First-principles data

| Compound | Symmetry | Theory | Cell volume (Z = 2) [Å³] |
|---|---|---|---|
| TiCu | P63/mmc | GGA-PBEsol | 55.07 |